AgEuP in P6<sub>3</sub>/mmc
functional: r2SCAN meta-GGA
main component V<sub>zz</sub> of the EFG tensor at P: -3.93 ×10²¹ V/m²
phosphorus electric field gradient (EFG) asymmetry parameter: 0.00

AuSr<sub>6</sub>Zn in I4/mmm
functional: r2SCAN meta-GGA
main component V<sub>zz</sub> of the EFG tensor at Zn: -0.29 ×10²¹ V/m²
zinc electric field gradient (EFG) asymmetry parameter: 0.00
magnitude of e²qQ/h at the Zn site: 0.860 MHz
frequency of the uppermost Zn NQR line: 0.258 MHz

O<sub>8</sub>P<sub>2</sub>Rb<sub>2</sub>V in P2<sub>1</sub>2<sub>1</sub>2<sub>1</sub>
functional: r²SCAN+U
main component V<sub>zz</sub> of the EFG tensor at V: 8.75 ×10²¹ V/m²
vanadium electric field gradient (EFG) asymmetry parameter: 0.12
magnitude of e²qQ/h at the V site: 11.0 MHz
frequency of the uppermost V NQR line: 2.35 MHz

Y8InSe4 in I4/m
functional: r²SCAN+rVV10
main component V<sub>zz</sub> of the EFG tensor at In: 1.03 ×10²¹ V/m²
indium electric field gradient (EFG) asymmetry parameter: 0.00
magnitude of e²qQ/h at the In site: 19.2 MHz
frequency of the uppermost In NQR line: 3.21 MHz
main component V<sub>zz</sub> of the EFG tensor at Se: 2.19 ×10²¹ V/m²
selenium electric field gradient (EFG) asymmetry parameter: 0.65

SSe<sub>5</sub>Y<sub>4</sub> in C2/m
functional: r²SCAN+rVV10
main component V<sub>zz</sub> of the EFG tensor at S: -1.15 ×10²¹ V/m²
sulfur electric field gradient (EFG) asymmetry parameter: 0.16
magnitude of e²qQ/h at the S site: 1.93 MHz
frequency of the uppermost S NQR line: 0.969 MHz

C<sub>27</sub>H<sub>18</sub>Br<sub>2</sub> in C2
functional: r²SCAN+rVV10
main component V<sub>zz</sub> of the EFG tensor at Br: 73.3 ×10²¹ V/m²
bromine electric field gradient (EFG) asymmetry parameter: 0.11
magnitude of e²qQ/h at the Br site: 547 MHz
frequency of the uppermost Br NQR line: 274 MHz

BaMgNiF6 in P-31c
functional: r²SCAN+U
main component V<sub>zz</sub> of the EFG tensor at Ba: -8.75 ×10²¹ V/m²
barium electric field gradient (EFG) asymmetry parameter: 0.00
magnitude of e²qQ/h at the Ba site: 49.9 MHz
frequency of the uppermost Ba NQR line: 25.0 MHz
main component V<sub>zz</sub> of the EFG tensor at Mg: 0.16 ×10²¹ V/m²
magnesium electric field gradient (EFG) asymmetry parameter: 0.00

Ni<sub>3</sub>S<sub>4</sub>V in P-43m
functional: r2SCAN meta-GGA
main component V<sub>zz</sub> of the EFG tensor at Ni: 1.95 ×10²¹ V/m²
nickel electric field gradient (EFG) asymmetry parameter: 0.00
magnitude of e²qQ/h at the Ni site: 7.63 MHz
frequency of the uppermost Ni NQR line: 3.82 MHz
main component V<sub>zz</sub> of the EFG tensor at V: 0.00 ×10²¹ V/m²
main component V<sub>zz</sub> of the EFG tensor at S: -5.52 ×10²¹ V/m²

VPd2Pt5 in Pbam
functional: r2SCAN meta-GGA
main component V<sub>zz</sub> of the EFG tensor at V: -1.62 ×10²¹ V/m²
magnitude of e²qQ/h at the V site: 2.03 MHz
frequency of the uppermost V NQR line: 0.432 MHz
main component V<sub>zz</sub> of the EFG tensor at Pd: -2.59 ×10²¹ V/m²
palladium electric field gradient (EFG) asymmetry parameter: 0.08

Se<sub>5</sub>Zr in Cmcm
functional: r²SCAN+rVV10
main component V<sub>zz</sub> of the EFG tensor at Zr: -1.88 ×10²¹ V/m²
zirconium electric field gradient (EFG) asymmetry parameter: 0.48
magnitude of e²qQ/h at the Zr site: 8.00 MHz
frequency of the uppermost Zr NQR line: 2.30 MHz

AsPb<sub>3</sub>Zr<sub>5</sub> in P6<sub>3</sub>/mcm
functional: r2SCAN meta-GGA
main component V<sub>zz</sub> of the EFG tensor at Pb: 23.8 ×10²¹ V/m²
lead electric field gradient (EFG) asymmetry parameter: 0.92
main component V<sub>zz</sub> of the EFG tensor at As: 7.71 ×10²¹ V/m²
arsenic electric field gradient (EFG) asymmetry parameter: 0.00
magnitude of e²qQ/h at the As site: 57.9 MHz
frequency of the uppermost As NQR line: 29.0 MHz

Ba<sub>2</sub>In<sub>2</sub>MgSb<sub>4</sub> in C2/m
functional: r²SCAN+rVV10
main component V<sub>zz</sub> of the EFG tensor at Ba: -2.10 ×10²¹ V/m²
barium electric field gradient (EFG) asymmetry parameter: 0.93
magnitude of e²qQ/h at the Ba site: 12.0 MHz
frequency of the uppermost Ba NQR line: 6.81 MHz
main component V<sub>zz</sub> of the EFG tensor at Mg: 0.55 ×10²¹ V/m²
magnesium electric field gradient (EFG) asymmetry parameter: 0.62